Q: What does GGA-PBE give for CuSm₂BaO₅ (space group Pnma)?
A: The E_f is -2.60 eV per atom.

Task: estimate the r²SCAN+U shifted to the HSE06 gap result for CeLaK₂O₄ (space group P2/m).
Answer: RI (λ = 589 nm, ⊥ ab plane) 1.80, refractive index along the b axis at 589 nm 1.90 and n (E ∥ a, λ = 589 nm) 1.90

Task: estimate the r²SCAN result for AlNa₆F₁₂ (space group R3̄).
Answer: net magnetization 0.16 Bohr magnetons per atom

Task: estimate the r²SCAN result for GaAg₂Ca (space group Pnma).
Answer: resistivity–mean free path product along the worst axis 50.3 ×10⁻¹⁶ Ω m²

Task: estimate the r²SCAN result for FeMn₃Nb₂ (space group C2).
Answer: nearest-neighbour Mn–Mn distance 2.40 Å, shortest Mn–Fe bond length 2.42 Å and shortest Nb–Fe bond length 2.76 Å

Q: What does r²SCAN+rVV10 give for MoSeS (space group P3̄m1)?
A: The E_f is -0.86 eV per atom.

Q: What does GGA-PBEsol give for In₂Cu₂MgS₅ (space group Cm)?
A: The lowest Γ-point phonon frequency excluding acoustic modes (imaginary reported as negative) is 45.56 1/cm.

Q: What does r²SCAN give for a (1 0 0)-oriented RhCuSr₃O₆ surface (space group C2/c)?
A: The surface energy σ is 1.20 J/m².

Task: estimate the DD-RSH-CAM result for Mg on In's site in InNbO4 (space group P2/c).
Answer: free-to-bound emission linewidth at room temperature (electron capture in charge state 0) 0.81 eV

Q: What does r²SCAN give for MnCo5Al4 (space group P4/mmm)?
A: The density is 6.65 g/cc, the formation energy with respect to competing phases is 16 meV atom⁻¹, the atomization energy per atom is 4.57 eV per atom and the N(EF) is 0.26 per eV per atom.

Q: What does r²SCAN+rVV10 give for MgBa₂Se₃ (space group Pnma) (absolute temperature 600 K)?
A: The κph ∥ a is 0.86 W/mK, the b-axis lattice thermal conductivity is 1.3 W/mK and the c-axis lattice thermal conductivity is 0.70 W/mK.

Q: What does r²SCAN+rVV10 give for RbAg3HfSe4 (space group P-43m)?
A: The main component Vzz of the EFG tensor at Rb is 0.00 ×10²¹ V/m², the main component Vzz of the EFG tensor at Ag is -3.81 ×10²¹ V/m², the quadrupole asymmetry parameter for silver is 0.00, the main component Vzz of the EFG tensor at Hf is 0.00 ×10²¹ V/m², the main component Vzz of the EFG tensor at Se is -12.8 ×10²¹ V/m² and the quadrupole asymmetry parameter for selenium is 0.00.

Q: What does HSE give for Ta_Nb (next to 4 Nb and 12 V) in MoV₈Nb₃ (space group P3m1) (1 in every 9 substituted)?
A: The ΔE_sub is -0.28 eV.

Task: estimate the r²SCAN+rVV10 result for the 119Sn Mössbauer effect in SnO (space group Pbcm).
Answer: Sn isomer shift δ (vs. CaSnO₃ or SnO₂) 2.86 mm/s, Sn quadrupole splitting 2.13 mm/s, main component Vzz of the EFG tensor at Sn -25.6 ×10²¹ V/m² and quadrupole asymmetry parameter for tin 0.20

Task: estimate the r²SCAN result for V₂ScYO₈ (space group I4̄m2).
Answer: static dielectric constant 16.1

Q: What does r²SCAN give for MnAs (space group R3̄m)?
A: The density is 6.09 g/cc, the formation energy with respect to competing phases is 20 meV atom⁻¹, the atomization energy per atom is 3.48 eV per atom and the N(EF) is 0.37 per eV per atom.
In experiments on MnAs (phase not stated), the density is 6.18 g/cm³ (hexagonal).